First-principles data

We ran r2SCAN on ScHf2Sb in Cmcm and found that its volume is 23.0 Å³ per atom.